{"formula": "AuCu", "sg": "Pm-3m", "xc": "DFT (PBEsol)", "conventional cell volume [Å³]": 28.36, "number of formula units Z": 1}
{"formula": "LaYCl6", "sg": "P-6", "xc": "DFT (PBE)", "cell volume V [Å³]": 207.1, "number of formula units Z": 1, "volume per atom [Å³]": 25.89}
{"formula": "MoRhP", "sg": "Pnma", "xc": "r²SCAN+rVV10", "unit cell volume (Z = 4) [Å³]": 161.4}
{"formula": "SrCuNiP2", "sg": "I-4m2", "xc": "rMS-RPBEl", "unit cell volume (Z = 2) [Å³]": 160.0, "volume per atom [Å³]": 16.00}
{"formula": "PbHgSe2", "sg": "P3m1", "xc": "rev-vdW-DF2", "volume of the unit cell [Å³]": 261.0, "number of atoms in the cell": 8}
{"formula": "LuYAl2O6", "sg": "I-42m", "xc": "DFT (PBEsol)", "unit cell volume (20 atoms) [Å³]": 197.7, "volume per atom [Å³]": 9.886}
{"formula": "phosphorus trioxide", "sg": "R3m", "xc": "HSE06+D3", "cell volume V (hexagonal axes, 15 atoms) [Å³]": 257.2}
{"formula": "ZrPd9Te2", "sg": "P4/mmm", "xc": "r2SCAN meta-GGA", "unit-cell volume [Å³]": 199.7, "number of formula units Z": 1}
{"formula": "CdAlSbS", "sg": "R3m", "xc": "r²SCAN+rVV10", "volume of the conventional unit cell (hexagonal axes) [Å³]": 324.0, "number of atoms in the cell": 12}
{"formula": "α-quartz germanium dioxide", "sg": "P3221", "xc": "DFT (PBE)", "unit cell volume (Z = 3) [Å³]": 130.0}
{"formula": "K4(CO3)(O2)", "sg": "P-1", "xc": "DFT (PBEsol)", "conventional cell volume [Å³]": 366.6, "number of atoms in the cell": 20}
{"formula": "AlReO4", "sg": "P21/c", "xc": "r2SCAN meta-GGA", "volume of the conventional unit cell (Z = 4) [Å³]": 232.3}
{"formula": "NaCu5S6", "sg": "R-3m", "xc": "r2SCAN meta-GGA", "unit cell volume (hexagonal axes, 36 atoms) [Å³]": 609.5}
{"formula": "ZrRuFeAl", "sg": "F-43m", "xc": "DFT-LDA", "unit cell volume (Z = 4) [Å³]": 222.5}
{"formula": "Sr4SnS5", "sg": "I4/mmm", "xc": "r2SCAN meta-GGA", "volume of the conventional unit cell [Å³]": 541.3, "number of formula units Z": 2}
{"formula": "PtNi3Se6", "sg": "R3", "xc": "rVV10", "cell volume (hexagonal axes) [Å³]": 571.7, "number of formula units Z": 3}
{"formula": "La2Zr2O7", "sg": "Fd-3m", "xc": "B3LYP", "unit-cell volume [Å³]": 1290, "number of atoms in the cell": 88, "volume per atom [Å³]": 14.66}
{"formula": "Mg2CaHgO4", "sg": "R3m", "xc": "PET-OMat-S+D3(BJ) (machine-learned potential)", "unit cell volume (hexagonal axes) [Å³]": 281.4, "number of atoms in the cell": 24}
{"formula": "Nb2Pd", "sg": "P4/nmm", "xc": "HSE06 hybrid DFT", "unit cell volume (Z = 2) [Å³]": 101.0}
{"formula": "La8PdSn2", "sg": "C2/m", "xc": "r2SCAN meta-GGA", "remark": "doubtful: it relaxed to a cell whose proportions differ from the given one's by over 8%", "unit cell volume [Å³]": 718.9, "number of atoms in the cell": 22}
{"formula": "TiCo2P2", "sg": "I4/mmm", "xc": "r2SCAN meta-GGA", "volume of the unit cell [Å³]": 119.3, "number of formula units Z": 2}
{"formula": "CoPt3", "sg": "Pmm2", "xc": "r2SCAN meta-GGA", "volume of the conventional unit cell [Å³]": 58.32, "number of atoms in the cell": 4}
{"formula": "ScBN2", "sg": "P3m1", "xc": "DFT (PBEsol)", "volume of the conventional unit cell [Å³]": 39.97, "number of formula units Z": 1}
{"formula": "MgNi2Ga", "sg": "Fm-3m", "xc": "WC", "volume of the conventional unit cell (16 atoms) [Å³]": 201.6}